Simulation summary

## AgBi4F13 [I-4], self-trapped hole
r2SCAN results
polaron stabilization energy: 1.34 eV
height of the level above the top of the valence band: 2.87 eV
strain energy of the distorted lattice: 1.53 eV

## titanium vanadium oxide Ti₃VO₆ [R-3], element: H
the filling of voids (a learned potential's choice of filling) results
hydrogen uptake in atoms per formula unit: 3

## Th-Ir compound Th₇Ir₃ [P6₃mc], (10-11) facet, top layer Ir, then 2 Th (out of 3 Th) and 2 Th and, on the other side, top layer Th (out of 3 Th), then Th
r2SCAN results
average surface energy: 1.31 J/m²
average isotropic surface stress (positive = tensile): 1.2 N/m

## palladium zirconium germanide Pd₂ZrGe [Cmcm]
r2SCAN results
PDOS(E_F) of palladium 4d orbitals per eV per atom of Pd: 0.34
PDOS(E_F) of zirconium 4d orbitals per eV per atom of Zr: 1.00
PDOS(E_F) of germanium 4s orbitals per eV per atom of Ge: 0.018
PDOS(E_F) of germanium 4p orbitals per eV per atom of Ge: 0.52

## yttrium nitride Y₄N₃ [I4/mmm]
r2SCAN results
second-order elastic constant C11: 259 GPa
second-order elastic constant C12: 68.2 GPa
second-order elastic constant C13: 67.7 GPa
second-order elastic constant C33: 254 GPa
second-order elastic constant C44: 96.6 GPa
second-order elastic constant C66: 97.6 GPa

## Ge₃Mg₂O₈ [C2/m]
a learned potential, quasi-harmonic to first order, on a structure that the potential relaxed and DFT didn't results
α_L (directional avg., 300 K, ML potential): 5.5 10⁻⁶/K
average linear CTE (300–1000 K, MLIP): 7.2 10⁻⁶/K
average Grüneisen parameter at 300 K from a machine-learning potential: 0.95
constant-volume temperature derivative of pressure at 300 K from a machine-learned force field: 2.65 MPa/K

## CsGaO₄Si [P6₃]
r2SCAN results
ratio of bulk to shear moduli (K/G): 1.88
longitudinal sound velocity: 5.37 km/s
shear sound velocity: 3.00 km/s
average sound speed v_avg: 3.33 km/s
T_Debye: 390 K
minimum phonon thermal conductivity: 0.97 W/mK

## Ba-Pd-Pt-Ga compound BaPdPtGa [R3m]
r2SCAN results
remark: metallic, and in good metals electrons carry most of the heat
ratio of bulk to shear moduli (K/G): 2.83
longitudinal sound velocity: 3.28 km/s
shear sound velocity: 1.61 km/s
average sound speed v_avg: 1.81 km/s
T_Debye: 188 K
minimum phonon thermal conductivity: 0.44 W/mK

## wurtzite HgSe [P63mc], (21-30) surface, ending in HgSe over HgSe
r2SCAN+rVV10 results
displacement of surface mercury atoms away from the middle of the slab: -0.61 Å
displacement of surface selenium atoms away from the middle of the slab: 0.13 Å

## AmEuO₆TiZr [F-43m]
r2SCAN+U results
real relative permittivity (n² − k²) at 633 nm: 4.3
ε_2 at 633 nm: 0.38

## CaZnOSe [P63mc]
r2SCAN results
highest infrared-active longitudinal optical mode frequency: 605 1/cm

## C₉H₁₄AgN₅S₃ [P6₃/m]
r2SCAN+rVV10 results
rms thermal displacement of H atoms parallel to c at 298 K: 0.189 Å
H RMS displacement ⊥ c at 298 K: 0.217 Å
rms thermal displacement of S atoms parallel to c at 298 K: 0.179 Å
S RMS displacement ⊥ c at 298 K: 0.159 Å